[DFT-r2SCAN] RbKSeO3 [P-3m1]: unit cell volume (12 atoms) = 237.7 Å³
[PET-OMAD-S (machine-learned potential)] TaRuRhAl [I-4m2]: unit cell volume = 115.7 Å³, number of formula units Z = 2
[DFT-r2SCAN] Y4SeO2 [R-3m]: unit cell volume (hexagonal axes) = 411.7 Å³, number of atoms in the cell = 21
[DFT-PBE] Tb3Hf2B10 [P6/mmm]: unit-cell volume (Z = 1) = 168.9 Å³, volume per atom = 11.26 Å³
[DFT-r2SCAN] K2Hg(SO4)2 [R-3m]: cell volume V (hexagonal axes, Z = 3) = 514.8 Å³, volume per atom = 13.20 Å³
[GFN1-xTB (tight binding)] WMoS2Se2 [Pm]: unit cell volume = 108.1 Å³, number of atoms in the cell = 6
[DFT-r2SCAN] YAlO3 (yttrium orthoaluminate) [R-3c]: unit-cell volume (hexagonal axes, 30 atoms) = 302.6 Å³
[r2SCAN+rVV10] La6SbAs3S2 [C2/m]: conventional cell volume (24 atoms) = 695.3 Å³
[r2SCAN+rVV10] Co4Al3Si [Im-3m]: volume of the unit cell = 175.7 Å³, number of formula units Z = 2
[DFT-r2SCAN] Mg3AuAg2 [P4/mmm]: conventional cell volume = 107.0 Å³, number of atoms in the cell = 6, volume per atom = 17.84 Å³
[rVV10] Bi2S3 (bismuth(III) sulfide) [R-3m]: unit cell volume (hexagonal axes) = 400.3 Å³, number of atoms in the cell = 15
[r2SCAN+rVV10] OsIrGeAs3 [Pm]: volume of the unit cell = 101.6 Å³, number of formula units Z = 1
[DFT-r2SCAN] Tl2PBi [I-42d]: cell volume V (Z = 4) = 540.0 Å³
[DFT-r2SCAN] TlOsO3 [P6_3/mmc]: cell volume (Z = 4) = 279.4 Å³
[DFT-PBE] GdBO3 (gadolinium borate) [Pbcm]: volume of the unit cell = 201.0 Å³, number of atoms in the cell = 20
[DFT-r2SCAN] Ti5Ni11 [Amm2]: unit cell volume = 379.8 Å³, number of formula units Z = 2
[DFT-r2SCAN] Ba2AuTaO6 [P21/m]: unit-cell volume (20 atoms) = 300.6 Å³, volume per atom = 15.03 Å³
[r2SCAN+rVV10] GeP [P4/mmm]: cell volume = 70.84 Å³, number of atoms in the cell = 4
[r2SCAN+rVV10] Ba2Pt3O8 [C2/m]: unit cell volume = 394.4 Å³, number of formula units Z = 2, volume per atom = 15.17 Å³
[r2SCAN+U] MnV4O5 [P-1]: unit-cell volume (10 atoms) = 102.1 Å³
[EAM (force field)] Pt3Al [Pm-3m]: volume of the unit cell = 60.04 Å³, number of formula units Z = 1, volume per atom = 15.01 Å³
[r2SCAN+rVV10] NiCuZnAl [Cmm2]: cell volume (8 atoms) = 96.30 Å³
[MACE-MPA-0 (machine-learned potential)] GdScGe [I4/mmm]: cell volume V (12 atoms) = 284.4 Å³
[HSEsol] CsAlPoTe [I212121]: unit cell volume (16 atoms) = 638.2 Å³